Simulation summary

1. TaPtSi (P6_3mc): r2SCAN+rVV10 volume of the conventional unit cell (Z = 2) 92.01 Å³, volume per atom 15.33 Å³
2. PdTeI2 (P21/m): r2SCAN+D3(BJ) (remark: doubtful: this method may have relaxed the cell to another structure than the given one) conventional cell volume 246.2 Å³, number of atoms in the cell 8
3. WSSe (Cm): r2SCAN+D3(BJ) unit cell volume (12 atoms) 231.5 Å³, volume per atom 19.29 Å³
4. Zr2Al (Amm2): r2SCAN+D3(BJ) unit-cell volume 249.0 Å³, number of formula units Z 4
5. RbErO2 (R-3m): r2SCAN+rVV10 unit-cell volume (hexagonal axes, 12 atoms) 196.8 Å³, volume per atom 16.40 Å³
6. Co3NiCu2In2 (Fmmm): DFT-r2SCAN unit cell volume 430.6 Å³, number of formula units Z 4, volume per atom 13.46 Å³
7. ZrTi2C (C2/m): DFT-r2SCAN unit cell volume 2362 Å³, number of formula units Z 38, volume per atom 15.54 Å³
8. ZnBe2Te3 (Cc): DFT-r2SCAN cell volume (24 atoms) 587.8 Å³, volume per atom 24.49 Å³
9. Mo2AlC MAX phase: DFT (LDA) cell volume (Z = 2) 102.0 Å³
10. LaNi4Zn2 (I4/mmm): DFT-PBEsol unit cell volume (14 atoms) 193.8 Å³
11. B19 WIr (Pmma): optB88-vdW conventional cell volume (Z = 2) 60.96 Å³
12. ZrCd2 (Fddd): DFT-PBEsol unit cell volume 505.4 Å³, number of formula units Z 8, volume per atom 21.06 Å³